Rh4Ru5 (space group I4/mmm, #139) was studied in r²SCAN, where its plasma frequency ω_p equals 6.22 eV, its Fermi-surface rms average of v_F equals 4.64 ×10⁵ m/s, its figure of merit ρ_0λ equals 6.63 ×10⁻¹⁶ Ω m², its minimum plasma frequency equals 5.90 eV, its maximum Drude plasma frequency equals 6.81 eV and its ρλ product along the best axis equals 5.59 ×10⁻¹⁶ Ω m². Within r²SCAN, PdRhCaAs2 (space group I-4m2, #119) is found to have a plasma frequency ω_p of 3.91 eV, a Fermi-surface rms average of v_F of 3.68 ×10⁵ m/s, a figure of merit ρ_0λ of 13.3 ×10⁻¹⁶ Ω m², a minimum plasma frequency of 3.47 eV, a maximum Drude plasma frequency of 4.67 eV and a ρλ product along the best axis of 10.6 ×10⁻¹⁶ Ω m². PdNi2Se4 (space group Fd-3m, #227) was studied in r²SCAN, where its plasma frequency ω_p equals 3.31 eV, its Fermi-surface rms average of v_F equals 4.08 ×10⁵ m/s, its figure of merit ρ_0λ equals 20.0 ×10⁻¹⁶ Ω m² and its current spin polarization equals 23 %. Within r²SCAN, Ir3Ru2Y2B4 (space group Fmmm, #69) is found to have a plasma frequency ω_p of 3.12 eV, a Fermi-surface rms average of v_F of 3.03 ×10⁵ m/s, a figure of merit ρ_0λ of 17.8 ×10⁻¹⁶ Ω m², a minimum plasma frequency of 2.80 eV, a maximum Drude plasma frequency of 3.64 eV and a ρλ product along the best axis of 15.2 ×10⁻¹⁶ Ω m². Within r²SCAN, Ga4InPt3Y2 (space group P-4m2, #115) is found to have a plasma frequency ω_p of 4.95 eV, a Fermi-surface rms average of v_F of 6.27 ×10⁵ m/s, a figure of merit ρ_0λ of 13.4 ×10⁻¹⁶ Ω m², a minimum plasma frequency of 3.00 eV, a maximum Drude plasma frequency of 5.68 eV and a ρλ product along the best axis of 10.2 ×10⁻¹⁶ Ω m². Within r²SCAN, AgScSi (space group Pnma, #62) is found to have a plasma frequency ω_p of 1.10 eV, a Fermi-surface rms average of v_F of 2.50 ×10⁵ m/s, a figure of merit ρ_0λ of 116 ×10⁻¹⁶ Ω m², a minimum plasma frequency of 0.70 eV, a maximum Drude plasma frequency of 1.51 eV and a ρλ product along the best axis of 66.7 ×10⁻¹⁶ Ω m². eta-carbide Fe3W3C was studied in r²SCAN, where its plasma frequency ω_p equals 2.60 eV, its Fermi-surface rms average of v_F equals 2.16 ×10⁵ m/s, its figure of merit ρ_0λ equals 17.1 ×10⁻¹⁶ Ω m² and its current spin polarization equals 1 %. Zn5Pt5Sr2 (space group Pmmm, #47) was studied in r²SCAN, where its plasma frequency ω_p equals 4.46 eV, its Fermi-surface rms average of v_F equals 6.85 ×10⁵ m/s, its figure of merit ρ_0λ equals 18.6 ×10⁻¹⁶ Ω m², its minimum plasma frequency equals 3.28 eV, its maximum Drude plasma frequency equals 5.97 eV and its ρλ product along the best axis equals 11.5 ×10⁻¹⁶ Ω m². Within r²SCAN, Cu11Ba3 (space group Immm, #71) is found to have a plasma frequency ω_p of 3.81 eV, a Fermi-surface rms average of v_F of 5.20 ×10⁵ m/s, a figure of merit ρ_0λ of 18.9 ×10⁻¹⁶ Ω m², a minimum plasma frequency of 2.53 eV, a maximum Drude plasma frequency of 4.36 eV and a ρλ product along the best axis of 15.2 ×10⁻¹⁶ Ω m². Os3UB2 (space group P6/mmm, #191) was studied in r²SCAN, where its plasma frequency ω_p equals 2.93 eV, its Fermi-surface rms average of v_F equals 3.29 ×10⁵ m/s, its figure of merit ρ_0λ equals 19.9 ×10⁻¹⁶ Ω m², its minimum plasma frequency equals 2.82 eV, its maximum Drude plasma frequency equals 3.14 eV and its ρλ product along the best axis equals 17.0 ×10⁻¹⁶ Ω m². Sr2Rh4PdSb3 (space group P-4m2) was studied in r²SCAN, where its plasma frequency ω_p equals 2.94 eV, its Fermi-surface rms average of v_F equals 2.98 ×10⁵ m/s, its figure of merit ρ_0λ equals 18.1 ×10⁻¹⁶ Ω m², its minimum plasma frequency equals 2.38 eV, its maximum Drude plasma frequency equals 3.19 eV and its ρλ product along the best axis equals 15.4 ×10⁻¹⁶ Ω m². La2NiAu3Ga4 (space group P-4m2) was studied in r²SCAN, where its plasma frequency ω_p equals 4.13 eV, its Fermi-surface rms average of v_F equals 4.83 ×10⁵ m/s, its figure of merit ρ_0λ equals 14.6 ×10⁻¹⁶ Ω m², its minimum plasma frequency equals 2.45 eV, its maximum Drude plasma frequency equals 4.75 eV and its ρλ product along the best axis equals 11.1 ×10⁻¹⁶ Ω m². Within r²SCAN, InAg2Sr2 (space group C2/m, #12) is found to have a plasma frequency ω_p of 3.00 eV, a Fermi-surface rms average of v_F of 3.94 ×10⁵ m/s, a figure of merit ρ_0λ of 23.6 ×10⁻¹⁶ Ω m², a minimum plasma frequency of 2.27 eV, a maximum Drude plasma frequency of 3.63 eV and a ρλ product along the best axis of 16.5 ×10⁻¹⁶ Ω m². Within r²SCAN, Mn2CoAu (space group P4/mmm) is found to have a plasma frequency ω_p of 3.99 eV, a Fermi-surface rms average of v_F of 5.23 ×10⁵ m/s, a figure of merit ρ_0λ of 18.4 ×10⁻¹⁶ Ω m², a minimum plasma frequency of 1.90 eV, a maximum Drude plasma frequency of 4.70 eV and a ρλ product along the best axis of 13.8 ×10⁻¹⁶ Ω m². Nb2TiC2 (space group C2/c, #15) was studied in r²SCAN, where its plasma frequency ω_p equals 3.63 eV, its Fermi-surface rms average of v_F equals 3.10 ×10⁵ m/s, its figure of merit ρ_0λ equals 13.2 ×10⁻¹⁶ Ω m², its minimum plasma frequency equals 2.55 eV, its maximum Drude plasma frequency equals 4.78 eV and its ρλ product along the best axis equals 8.65 ×10⁻¹⁶ Ω m². Within r2SCAN+rVV10, La6GeSi2Br3 (space group C2/m, #12) is found to have a plasma frequency ω_p of 3.32 eV, a Fermi-surface rms average of v_F of 5.29 ×10⁵ m/s, a figure of merit ρ_0λ of 24.6 ×10⁻¹⁶ Ω m², a minimum plasma frequency of 2.81 eV, a maximum Drude plasma frequency of 3.64 eV and a ρλ product along the best axis of 21.2 ×10⁻¹⁶ Ω m².